Compound, Symmetry, Method, Result
AlMoN2, #156, PBEsol+DMFT, γ 9.636 mJ/(mol K²)
Co5Si, #12, r2SCAN, ΔE_hull 39 meV per atom; atomization energy per atom 4.84 eV per atom; density of states at the Fermi energy 0.65 per eV per atom; unrenormalised electronic heat capacity coefficient 9.12 mJ/(mol K²); crystallographic density D_x 8.27 g/cc
GaPt3La2Si4, #115, r2SCAN, ΔE_hull 0.0 meV per atom; atomization energy per atom 5.71 eV per atom; density of states at the Fermi energy 0.32 per eV per atom; unrenormalised electronic heat capacity coefficient 7.6 mJ/(mol K²); crystallographic density D_x 9.43 g/cc; formation energy E_f calculated with spin–orbit coupling (SOC) -1.068 eV per atom
NbNiLaSrO6, #11, "a learned potential, harmonic, on a structure that the potential relaxed and DFT didn't", "upper-to-lower edge frequency ratio of the lowest phonon band gap (machine-learning potential, 1 if no gap) 1.02; zero-point energy from a machine-learned potential 59.8 meV per atom; vibrational entropy at 298 K from a machine-learning potential 216 J/(mol K)"